Calculated properties

| Formula | Symmetry | System | Method | Remark | Result | observed |
|---|---|---|---|---|---|---|
| rubidium thallium lanthanum oxide (Rb4TlLa3O8) | R-3m, no. 166 | - | HSE06 | - | computed Eg (with SOC) 2.49 eV | - |
| cesium carbide (CsC10) | Im-3, no. 204 | - | r2SCAN | - | energy above the convex hull 249 meV per atom; cohesion energy 6.80 eV per atom; mass density 3.02 g/cm3 | density = 3.08 g/cm³ (bcc, powder, X-ray Rietveld refinement) |
| cesium rubidium magnesium arsenide (CsRbMg2As2) | P4mm, no. 99 | - | PET-OMAD-S (machine-learned potential) | - | wavenumber of the lowest-lying optical phonon at the Brillouin zone centre (negative if imaginary) 62.09 cm^-1 | - |
| Mn3Pd7Cu2 intermetallic | Fmmm, no. 69 | - | r2SCAN | - | zz component of the Cu electric-field-gradient tensor in its principal axis system -1.72 ×10²¹ V/m²; EFG asymmetry (Cu) 0.14; magnitude of the Cu quadrupole coupling constant 9.12 MHz; highest nuclear quadrupole resonance frequency of copper 4.58 MHz | - |
| cesium potassium thallium antimonide (CsKTlSb) | Amm2, no. 38 | - | r2SCAN+rVV10 | - | magnitude of the Sb quadrupole coupling constant 102 MHz; highest nuclear quadrupole resonance frequency of antimony 30.6 MHz | - |
| I4/mcm Fe2B(101) on R3m GeTe(11-20) | - | - | r2SCAN+rVV10 | - | shortest nearest-neighbour distance across the interface 2.18 Å; potential step due to the interface dipole -0.494 eV | - |
| Mo (100) [Im-3m]/B4C (010) [Cm] | - | - | r2SCAN+rVV10 | this method failed a lab check: work of separation | ideal work of separation 5.23 J/m^2 | - |
| ScZrNi | Pnma | - | r2SCAN | - | elastic constant C44 46.8 GPa; elastic constant C55 26.5 GPa; elastic constant C66 48.5 GPa | - |
| barium indium germanide (Ba3In2Ge2) | Immm, no. 71 | (010) facet, 10.1 Å thin film | r2SCAN+SOC | doubtful: it includes the strain energy of another functional's geometry | specific surface energy 0.7 J/m^2 | - |
| Ba4UTi3O12 | I4/mmm | - | HSE06 | - | largest sphere-integrated U moment magnitude 0.86 Bohr magnetons; largest sphere-integrated Ti moment magnitude 0.63 Bohr magnetons | - |
| Y4ZnGa3 | P4/mmm | - | PBEsol | - | wavenumber of the lowest-lying optical phonon at the Brillouin zone centre (negative if imaginary) 59.47 cm^-1; basal-plane resistivity due to electron-phonon scattering at 300 K 29.77 uOhm cm; ρph(300 K) along c 29.79 uOhm cm; electron-phonon coupling constant λ 0.268; electronic MFP λe (T = 300 K) 7.878 nm | - |
| LiAg2PS4 | I-42m | Ni on Li's site | r2SCAN with HSE06 band edges | further charges may be stable | N_unpaired (q = +1) 2; N_unpaired (q = 0) 1; N_unpaired (q = -2) 1; N_unpaired (q = -3) 0.00 | - |
| copper tin antimonide (CuSn2Sb3) | Cc, no. 9 | - | HSE06 | - | computed Eg (with SOC) 0.00 eV | - |
| ScAgZnAl intermetallic | F-43m, no. 216 | - | r2SCAN | - | mass density 6.025 g/cm3; mean nearest-neighbour (NN) spacing 2.800 Å; unit-cell edge length a 6.466 Å; ⟨dNN⟩ (Ag site, 8-fold coordination) 2.800 Å | - |
| HoPO4 | I41/amd | - | PBE+D3 | the highest polar mode's | TO phonon wavenumber at the Brillouin zone centre 1029 cm^-1 | - |
| magnesium palladium fluoride (Mg2PdF8) | C2/m, no. 12 | absolute temperature 600 K | r2SCAN | - | median mean free path of heat carriers 10 nm; median group speed of heat-conducting phonon modes 2.7 km s⁻¹; median phonon lifetime (heat-carrying modes) 3.4 ps | - |
| scandium gallium chromium oxide (ScGa2CrO6) | R3, no. 146 | - | r2SCAN | - | formation enthalpy -2.6 eV per atom | - |
| Mg4Te3S | Pmn21, no. 31 | Te vacancy, Wyckoff 2a (0, 0.16, 0.61), at the chemical potential limit that most favors the defect | r2SCAN+rVV10 with HSE06 band edges | further charges may be stable | E_form (EF at midgap) 1.54 eV | - |
| Ba2AuZn3 | Fmmm | - | r2SCAN | - | elastic constant C11 43.6 GPa; elastic constant C12 26.0 GPa; elastic constant C13 27.1 GPa; elastic constant C22 61.1 GPa; elastic constant C23 37.0 GPa; elastic constant C33 61.5 GPa | - |
| Sr2Cu(PO4)2 | C2/m | - | r2SCAN and HSE06 | - | static dielectric constant κ 6 | - |
| strontium nickel germanide (SrNiGe) | C2/m, no. 12 | - | r2SCAN | - | unscreened free-electron (Drude) plasma energy 2.96 eV; lowest of the three principal unscreened plasma energies 2.16 eV; lowest plasmon energy ħω_pl 12.63 eV; plasmonic quality factor −ε1/ε2 at 633 nm 0.16; total solar absorptance of an opaque surface 51 %; luminous transmittance T_lum for a 10 nm thin film 44 % | - |
| PbAs2O6 | P-31m, no. 162 | H interstitial defect, at the allowed chemical potentials that minimize its formation energy | r2SCAN with HSE06 band edges | - | defect formation energy ΔHD,q (q = +1, EF = EV) -0.71 eV; defect formation energy ΔHD,q (q = -1, EF = EV) 5.21 eV | - |
| CsTiPSe5 | P-1, no. 2 | - | r2SCAN+rVV10 | - | selenium 4p band centre (filled states only, valence band top at zero) -2.02 eV | - |
| MgHf2Rh4Zn | R-3m | (10-11) surface, ending in half a plane of Mg over Rh | r2SCAN | - | outward displacement of the outermost Mg atoms relative to the slab centre 0.09 Å | - |